Simulation summary

orthorhombic TiSiCSn (Pmm2, no. 25) by rev-vdW-DF2 (remark: another spin order may be lower) → net magnetic moment 1.07 μB per formula unit
hexagonal ytterbium carbide YbC6 (P6_3/mmc, no. 194) by r2SCAN+rVV10 → net magnetic moment 0.00 μB per formula unit
Co4PdCu (P-6) by PBEsol+SOC (remark: another spin order may be lower) → net magnetic moment 7.04 μB per formula unit
RhSbTeO6 (P31c) by r2SCAN+rVV10 → net magnetic moment 0.00 μB per formula unit
monoclinic Gd3Si2S8Cl (C2/c, no. 15) by DFT (r2SCAN) → net magnetic moment 0.00 μB per formula unit
Pd3C2 (R-3m) by DFT (r2SCAN) → net magnetic moment 0.00 μB per formula unit
cubic plutonium palladium carbide PuPd3C (Pm-3m, no. 221) by DFT (r2SCAN) (remark: another spin order may be lower) → net magnetic moment 5.2 μB per formula unit
monoclinic nickel scandium aluminum sulfide NiScAlS4 (Cm, no. 8) by r2SCAN+rVV10 → net magnetic moment 0.00 μB per formula unit
tetragonal manganese platinum oxide Mn3Pt34O40 (I4/mmm, no. 139) by r2SCAN+U (remark: the magnetic order is undecided) → net magnetic moment 9.48 μB per formula unit
CsCuIrCl6 (P312) by DFT (LDA) (remark: another spin order may be lower) → net magnetic moment 1.00 μB per formula unit
Ca2HgO3 (R-3m) by DFT (r2SCAN) → net magnetic moment 0.00 μB per formula unit
trigonal Sb(TeO3)Br (P3m1, no. 156) by r2SCAN+rVV10 → net magnetic moment 0.00 μB per formula unit
U3Sb2N3 (P4/nmm) by DFT (r2SCAN) (remark: the magnetic order is undecided) → net magnetic moment 5.00 μB per formula unit
trigonal V4ZrS5Se5 (P3m1, no. 156) by r2SCAN+D3(BJ) (remark: another spin order may be lower) → net magnetic moment 4.18 μB per formula unit
tetragonal Ti2Fe2RhIrAl2 (P-4m2, no. 115) by DFT (r2SCAN) → net magnetic moment 0.00 μB per formula unit
hexagonal cadmium titanium nitride CdTi4N3 (P6_3/mmc, no. 194) by DFT (LDA) → net magnetic moment 0.00 μB per formula unit
VSe2 (P-3m1) by MS2 (remark: not the ground state) → net magnetic moment 0.99 μB per formula unit
BaCa3Hg4 (P4/mmm) by DFT (r2SCAN) → net magnetic moment 0.00 μB per formula unit
hexagonal hafnium oxide HfO2 (P6_3/mmc, no. 194) by DFT-PBE → net magnetic moment 0.00 μB per formula unit
cubic magnesium nickel oxide Mg3NiO4 (Pm-3m, no. 221) by DFT (r2SCAN) (remark: not the ground state; doubtful) → net magnetic moment 2.0 μB per formula unit
orthorhombic Fe-Al-Pb compound Fe14AlPb (Cmmm, no. 65) by HSE12 (remark: another spin order may be lower) → net magnetic moment 39.35 μB per formula unit
Th2Mn12P7 (P-6) by r2SCAN+rVV10 → net magnetic moment 0.00 μB per formula unit
hexagonal chromium molybdenum nitride Cr4MoN3 (P6_3/mmc, no. 194) by mBEEF → net magnetic moment 0.00 μB per formula unit
tetragonal V-Mn-Ni-Ga compound V3Mn5NiGa3 (I-4m2, no. 119) by DFT (r2SCAN) → net magnetic moment 9.94 μB per formula unit
orthorhombic zinc vanadium nitride Zn2VN3 (Cmc2_1, no. 36) by DFT (r2SCAN) → net magnetic moment 0.00 μB per formula unit
trigonal potassium cadmium plutonium oxide K3CdPu2O9 (P-3m1, no. 164) by DFT (r2SCAN) → net magnetic moment 1.00 μB per formula unit
orthorhombic K5GeAs3 (Pnma, no. 62) by DFT (r2SCAN) → net magnetic moment 0.00 μB per formula unit
hexagonal Hf3Re2Si3C (P6_3/mcm, no. 193) by DFT (r2SCAN) → net magnetic moment 0.00 μB per formula unit
D023 HfAl3 (I4/mmm) by DFT (r2SCAN) → net magnetic moment 0.00 μB per formula unit
orthorhombic titanium tantalum oxide TiTaO4 (Pmn2_1, no. 31) by DFT-PBEsol → net magnetic moment 0.46 μB per formula unit
tetragonal Pt-Co-In compound Pt2CoIn (P4/mmm, no. 123) by WC (remark: another spin order may be lower) → net magnetic moment 1.91 μB per formula unit
hexagonal radium manganese oxide RaMnO3 (P6_3/mmc, no. 194) by hybrid DFT (HSE06) → net magnetic moment 0.00 μB per formula unit